Calculated properties

[DFT (PBE)] ScUTe3 (Cmcm): cell volume V (20 atoms) = 597.4 Å³
[DFT (PBEsol)] intermetallic Ta4Ti3 (P6/mmm, No. 191): unit cell volume (7 atoms) = 118.7 Å³
[r2SCAN meta-GGA] ordered Cs0.5K0.5CaBi (P4mm, No. 99): volume of the unit cell = 261.1 Å³, number of atoms in the cell = 6, volume per atom = 43.52 Å³
[BEEF-vdW] sodium manganese trifluoride (Pnma, No. 62): unit cell volume (Z = 4) = 271.0 Å³
[DFT (PBEsol)] SrYZn (I4/mmm): unit cell volume (Z = 4) = 368.6 Å³
[r2SCAN meta-GGA] intermetallic CrNiPt (Imm2, No. 44): conventional cell volume = 77.94 Å³, number of atoms in the cell = 6
[r2SCAN meta-GGA] beta-cristobalite silica (I-42d, No. 122): cell volume V (Z = 4) = 180.3 Å³
[PET-MAD-S 1.6 (machine-learned potential)] Al4Sb3As (R3m, No. 160): volume of the unit cell (hexagonal axes) = 668.3 Å³, number of formula units Z = 3
[r2SCAN+rVV10] calcium phosphide (Ia-3, No. 206): unit cell volume (Z = 16) = 2385 Å³
[PET-OMat-S+D3(BJ) (machine-learned potential)] MgB2Se2S2 (Cm): volume of the conventional unit cell (14 atoms) = 251.3 Å³
[PET-OMat-S (machine-learned potential)] intermetallic LaAu4 (I4/mmm, No. 139): conventional cell volume = 221.2 Å³, number of atoms in the cell = 10, volume per atom = 22.12 Å³
[r2SCAN+rVV10] scandium nickel phosphide ScNi8P2 (C2/m, No. 12): unit cell volume = 252.7 Å³, number of formula units Z = 2
[Stillinger-Weber (force field)] ordered Cd0.5Hg0.5Se0.75S0.25 (C2, No. 5): unit cell volume = 434.4 Å³, number of atoms in the cell = 16, volume per atom = 27.15 Å³
[PET-MAD (a learned potential that was trained on r2SCAN), at its own relaxed structure and not DFT's] B1 sodium iodide: unit cell volume (8 atoms) = 265.0 Å³
[DFT (PBEsol)] Zn (R-3m): unit cell volume (hexagonal axes, 3 atoms) = 42.48 Å³
[optB88-vdW] strontium copper phosphide SrCu4P2 (R-3m, No. 166): unit cell volume (hexagonal axes) = 336.4 Å³, number of atoms in the cell = 21